First-principles data

DFT-r2SCAN run on Al2MgSrGe2 (space group P-3m1, #164) finished: interband contribution to ε2 at 0.5 eV = 43, interband contribution to ε2 at 0.75 eV = 24, interband contribution to ε2 at 1 eV = 19, interband contribution to ε2 at 1.25 eV = 13, interband contribution to ε2 at 1.5 eV = 20, interband contribution to ε2 at 2 eV = 23